MnRh2Ir (P4/mmm)
functional: r²SCAN
logarithmic volume derivative of the magnetic moment: 0.84
bulk modulus −V(∂P/∂V): 245 GPa

InAu2Sb (R-3m)
functional: r²SCAN
mean Au Bader volume: 25.1 Å3
mean In Bader volume: 19.0 Å3
mean Sb Bader volume: 22.5 Å3

C16H4Cl4N4 (P-1), at 1.5 GPa
functional: HSE06+D3
d_max from Cl to its first coordination shell: 1.700 angstrom
volumetric strain: -10.07 %

ZnO–In2O3–GeO2–SnO2 glass (33.5 mol% ZnO, 15.6 mol% In2O3, 26.6 mol% GeO2, 24.3 mol% SnO2)
functional: r²SCAN with HSE06's shift
remark: a learned potential made the glass
optical constant n at 633 nm: 2.004

Al2Sr3Ge4 (C2/m)
functional: r²SCAN
plasma frequency ωp: 3.69 eV
root mean square (RMS) electron velocity on the Fermi surface: 5.87 ×10⁵ m/s
ρλ: 22.3 ×10⁻¹⁶ Ω m²
minimum unscreened plasma frequency: 2.08 eV
highest plasma frequency ωp in any direction: 4.58 eV
resistivity × MFP along the best axis: 14.8 ×10⁻¹⁶ Ω m²

Co2Si3 (P-3m1), (0001) slab, 18.5 Å film
functional: HLE17
total magnetic moment per atom: 0.08 μB per atom

InMg3 (P63/mmc)
functional: r²SCAN
B0: 44 GPa

LaV2O9I (Pbcm), point defect Zr_{La}, in equilibrium with the phases into which the crystal would decompose
functional: r²SCAN with HSE06 band edges
energy of formation for net charge +1 with the electron chemical potential at the VBM: -0.70 eV
energy of formation for net charge 0 with the electron chemical potential at the VBM: 2.19 eV

huntite-type ErAl3B4O12, at 300 K
functional: r²SCAN
phonon thermal conductivity (κph): 9.6 W/(m K)
monoisotopic lattice thermal conductivity: 9.7 W/(m K)
κ_lat (grain size 100 nm): 7.3 W/(m K)
lattice thermal diffusivity: 3.5 mm²/s
isochoric heat capacity per unit volume: 2.71 MJ/(m³ K)
heat-capacity-weighted anharmonic linewidth (% of frequency): 1.1

Ni7Fe3 (C2/m)
functional: r²SCAN
remark: metallic, and in good metals electrons carry most of the heat
K/G: 2.14
longitudinal sound velocity: 6.17 km/s
transverse sound velocity: 3.31 km/s
average acoustic velocity: 3.70 km/s
Debye temperature: 496 K
minimum phonon thermal conductivity: 1.4 W/(m K)

O66.67Zr33.33 glass, point defect Y_{Zr}, mean over sites
functional: HSE06
remark: this method failed its lab check; a learned potential made the glass; the carrier often lies away from the defect
charge-state transition level (0/−1) referenced to the VBM: 0.97 eV
charge-state transition level (0/−1) under the CBM: 4.24 eV

Cmcm FeAl6(111)/P41212 SiO2(001) junction
functional: r²SCAN+rVV10
shortest interatomic distance across the interface: 1.76 angstrom
interfacial dipole energy: -2.70 eV

AlTlRb2O4 (I-4)
functional: r²SCAN
formation energy from the elements: -1.89 eV per atom

Si2ON2 (Cmc21), point defect As_{O}
functional: r²SCAN with HSE06 band edges
zero-phonon line energy E_ZPL for capture of an electron by the defect with charge 0: 3.37 eV
relaxation energy for electron capture in charge state 0: 0.92 eV
mean phonon energy of the q → q − 1 electron-capture transition with q = 0: 71 meV
classical nonradiative multiphonon (NMP) barrier for electron capture in charge state 0: 1.62 eV
emission maximum assuming radiative electron capture by a center of charge 0: 2.44 eV
PL FWHM (300 K, electron capture, initial charge 0): 0.64 eV

Ru3As7P5 (P1), +2% uniaxial strain along [010]
functional: r²SCAN
remark: without LO-TO splitting
highest Γ-point phonon frequency: 422 1/cm

NiCuAl3 (P-3m1), (10-12) surface
functional: the study of adsorption in HSE06 (starting from r²SCAN's structures)
ΔE_H* (HSE06): -0.25 eV

WGd2O6 (P2/c)
functional: r²SCAN
C11: 238 GPa
C12: 104 GPa
C13: 108 GPa
C22: 293 GPa
C23: 115 GPa
C33: 251 GPa

TiMnCu2S4 (I-42m)
functional: r²SCAN
maximum spin moment within an atomic sphere: 4.12 μB

MoK2BrCl6 (P1)
functional: HSE06
calculated minimum direct band gap: 1.39 eV

La2CaF8 (C2/m)
functional: r²SCAN shifted to the HSE06 gap
static refractive index n(0): 1.56
ion-clamped dielectric constant: 2.43
real refractive index (589 nm): 1.57
long-wavelength birefringence: 0.022
birefringence (λ = 589 nm): 0.022
Abbe no.: 110

BaLuCo4O7 (Pna21)
functional: r²SCAN+U
conduction-band effective mass: 21.00 m0

InP
functional: AM05
c33: 93.8 GPa
c44: 44.3 GPa
c66: 44.3 GPa
experiment: C44 46 GPa (cubic ZnS structure)

YPS4 (I41/acd), point defect Vac_{Y}, site 8a at 0 0.25 0.38, in the growth that favours it most
functional: r²SCAN with HSE06 band edges
remark: further charges may be stable
formation energy (EF = Eg/2): 1.58 eV

Cu6PdPt (P4/mmm)
functional: GGA-PBEsol
lowest zone-centre optic mode frequency (negative when imaginary): 99.85 1/cm
phonon-limited in-plane resistivity ρab at 300 K: 3.254 micro-ohm cm
phonon-induced electrical resistivity in the c direction at 300 K: 3.190 micro-ohm cm
electron-phonon coupling constant λ: 0.120
electron mean free path λ (300 K): 29.04 nm